Computed values

Calculations on RhCo4Ni (#156) with PBEsol+DMFT yield a Sommerfeld coefficient γ of 78.06 mJ/(mol K²).
Calculations on melt-quenched amorphous 85SiO2·15TiO2 with r2SCAN+rVV10 (remark: a learned potential made the glass) yield a S_vib(300 K) of 1.78 k_B per atom and a zero-point energy (ZPE) of 101 meV per atom.
Calculations on YScPdCu (#216) with r²SCAN yield an energy above the hull (EAH) of 56 meV per atom, a cohesive energy of 4.58 eV per atom, an electronic density of states at the Fermi level N(E_F) of 0.69 per eV per atom, a bare linear specific-heat coefficient γ_b of 6.52 mJ/(mol K²) and a density ρ of 6.52 g/cm³.
With r2SCAN+rVV10, we obtain for melt-quenched amorphous Si52B7N23H18 (mass density 2.011 g cm⁻³) (remark: a learned potential made the glass) a S_vib(300 K) of 1.67 k_B per atom and a zero-point energy (ZPE) of 114 meV per atom.
Calculations on SrHf2O5 (#1) with PET-MAD, harmonic, on a structure that the potential relaxed and DFT didn't yield an upper edge divided by lower edge of the lowest-frequency gap in the phonon spectrum computed with a machine-learning force field (1 without a gap) of 1, a zero-point energy from a machine-learned potential of 58.7 meV per atom and a harmonic lattice entropy at 298 K from ML force field phonons of 184.0 J/(mol K).
With r²SCAN, we obtain for Sc2AsTe (#194) an energy above the hull (EAH) of 0.0 meV per atom, a cohesive energy of 4.85 eV per atom, an electronic density of states at the Fermi level N(E_F) of 0.54 per eV per atom, a bare linear specific-heat coefficient γ_b of 5.12 mJ/(mol K²), a density ρ of 5.32 g/cm³ and an E_form (SOC) of -1.543 eV per atom.
With PET-OMAD-S (machine-learned potential), we obtain for clausthalite (lead selenide) (PbSe) a direction-averaged CLTE at 300 K of 22.14 ×10⁻⁶ K⁻¹, a thermodynamic Grüneisen parameter γ_th at 300 K of 2.206, a molar heat capacity at constant pressure and 300 K of 51.38 J/(mol K) and an entropy at 298.15 K of 105.36 J/(mol K). Measurements on it find a linear thermal expansion coefficient of 19 10⁻⁶/K (rock-salt, 300 K), a Grüneisen parameter of 1.65 (NaCl type), a heat capacity of 50.2 J/(mol K) (cubic, 298 K) and a standard entropy of 24.5 cal/(mol K) (NaCl type, 298 K).
Calculations on Sr3CaMn2O5S2 (#119) with r²SCAN yield a vibrational entropy at 50 K of 23 J/(mol K), a vibrational entropy at 100 K of 90 J/(mol K), a vibrational entropy at 200 K of 222 J/(mol K), a vibrational entropy at 298 K of 325 J/(mol K), a vibrational entropy at 600 K of 532 J/(mol K) and a vibrational entropy at 1000 K of 693 J/(mol K).
With PBEsol+DMFT, we obtain for GdCoIn5 (P4/mmm) a Sommerfeld coefficient γ of 5.866 mJ/(mol K²).
Calculations on NbS2 (niobium disulfide) (#160) with PBEsol+DMFT yield a Sommerfeld coefficient γ of 5.034 mJ/(mol K²). Experiment gives NbS2 (2H, P63/mmc) a Sommerfeld coefficient of 18 mJ/(mol K²) (approximate value).
Calculations on LaPd2Si (R-3m) (on the lattice of LaPd2Ga) with PBEsol+DMFT yield a Sommerfeld coefficient γ of 6.284 mJ/(mol K²).
With PBEsol+DMFT, we obtain for Ni2AgCu5 (#12) (+2% strain applied along the [001] axis) a Sommerfeld coefficient γ of 17.728 mJ/(mol K²).
With PET-OMAD-S (machine-learned potential), we obtain for Mg3RhCd2 (#123) a lowest zone-center optical phonon frequency (negative if imaginary) of 70.35 1/cm, a direction-averaged CLTE at 300 K of 18.35 ×10⁻⁶ K⁻¹, a thermodynamic Grüneisen parameter γ_th at 300 K of 1.661, a molar heat capacity at constant pressure and 300 K of 144.66 J/(mol K) and an entropy at 298.15 K of 214.38 J/(mol K).
Calculations on H (hydrogen) (#205) with r2SCAN+rVV10 (remark: At 298 K the displacement of H is too large for harmonic theory to hold) yield a vibrational entropy at 50 K of 0.24 k_B per atom, a vibrational entropy at 100 K of 1.05 k_B per atom, a vibrational entropy at 200 K of 2.43 k_B per atom, a vibrational entropy at 298 K of 3.36 k_B per atom, a vibrational entropy at 600 K of 5.05 k_B per atom and a vibrational entropy at 1000 K of 6.33 k_B per atom.
Calculations on LaScTeO6 (P-31c) with r²SCAN yield a vibrational entropy at 50 K of 13.5 J/(mol K), a vibrational entropy at 100 K of 45.9 J/(mol K), a vibrational entropy at 200 K of 114.3 J/(mol K), a vibrational entropy at 298 K of 175.5 J/(mol K), a vibrational entropy at 600 K of 308.7 J/(mol K) and a vibrational entropy at 1000 K of 418.5 J/(mol K).
With r²SCAN, we obtain for Am2CrGa6 (#225) an energy above the hull (EAH) of 9 meV per atom, a cohesive energy of 3.22 eV per atom, an electronic density of states at the Fermi level N(E_F) of 0.42 per eV per atom, a bare linear specific-heat coefficient γ_b of 9.00 mJ/(mol K²), a density ρ of 8.99 g/cm³ and an E_form (SOC) of -0.449 eV per atom.